r²SCANh gives Mg2TaN3 in Fddd a magnetic moment of 0.00 μB per formula unit.

r²SCAN+rVV10 gives RbNaTeO3 in P2_1/c, No. 14 a magnetic moment of 0.00 μB/formula unit.